crystal, symmetry, case, functional, remark, result
Ta2CoRu5, I4/mmm, -, OFR2, -, DOS within ~0.4 eV of EF 1.088 states/eV per atom
Sc11Ni8Bi11, C2, (001) face, r²SCAN, "on (001), C next to Ni, H to Ni and Sc", DFT-r2SCAN energy of side-by-side CH4 dissociation products 0.01 eV
C20H36N4O4P2S4, P-1, -, r²SCAN+rVV10, -, distance between the nearest carbon and sulfur atoms 1.68 Å; distance between the nearest phosphorus and sulfur atoms 1.92 Å
Tm3Rh3Ga8, Immm, -, r²SCAN, -, "ε″ (interband, 3 eV) 18; ε″ (interband, 5 eV) 9.0"
Mo3Zn2N, P4132, -, r²SCAN, -, "CIE L* 78; redness (a*) 1; CIELAB b* (+ yellow, − blue) 2; chroma (C*ab) 2"
KAu(IO3)4, P1, -, r²SCAN, -, phonon free energy at 50 K 61 meV per atom; phonon free energy at 100 K 58 meV per atom; phonon free energy at 200 K 44 meV per atom; phonon free energy at 298 K 21 meV per atom; phonon free energy at 600 K -84 meV per atom; phonon free energy at 1000 K -279 meV per atom
La3CoSi2, Pnma, -, r²SCAN, -, partial DOS of La 5d states at EF per eV and La atom 0.36; partial DOS of La 4f states at EF per eV and La atom 0.041; partial DOS of Co 3d states at EF per eV and Co atom 0.47; partial DOS of Si 3p states at EF per eV and Si atom 0.16
Mg2HfTaN4, P2/m, -, r²SCAN, -, DOS at EF with SOC 0.20 per eV per atom; SOC-corrected cohesive energy 5.97 eV/atom
Sc3ZrAg2, P4/mmm, -, r²SCAN, -, volume per atom 21 Å³/atom
Hf6Zn6N, Fd-3m, -, r²SCAN, "metallic, and in good metals electrons carry most of the heat", B/G 1.80; longitudinal sound velocity vL 4.31 km/s; transverse acoustic velocity 2.44 km/s; Debye sound velocity vD 2.71 km/s; TD 319 K; minimum lattice thermal conductivity 0.80 W/m·K
La2N2S, C2/c, -, r²SCAN, -, theoretical lowest direct bandgap 0.96 eV
potassium metaarsenate (KAsO3), P-1, -, r²SCAN, -, static dielectric constant 6